First-principles data

| compound | space group | case | theory | result |
|---|---|---|---|---|
| orthorhombic AlNi<sub>4</sub> | Imma, No. 74 | (001)-oriented surface, 11.9 Å film | PBEsol+DMFT | γ 37.440 mJ/(mol K²) |
| orthorhombic AlMoV<sub>2</sub> | Ama2, No. 40 | - | r2SCAN | energy above hull (E<sub>hull</sub>) 45 meV atom⁻¹; cohesion energy 4.87 eV per atom; DOS(E<sub>F</sub>) 0.85 per eV per atom; unenhanced Sommerfeld coefficient γ 8.04 mJ/(mol K²); mass density 6.59 g cm⁻³ |